[r2SCAN] SrMgPt in Pnma, No. 62: spectrally averaged (700–1350 nm) volume-normalised absorption of a small nanosphere in water = 5.6 μm² per μm³, spectrally averaged (400–700 nm) volume-normalised absorption of a small nanosphere in water = 25.9 μm² per μm³
[r2SCAN] LuNiIn4 in Cmcm, No. 63: spectrally averaged (700–1350 nm) volume-normalised absorption of a small nanosphere in water = 3.6 μm² per μm³, spectrally averaged (400–700 nm) volume-normalised absorption of a small nanosphere in water = 11.3 μm² per μm³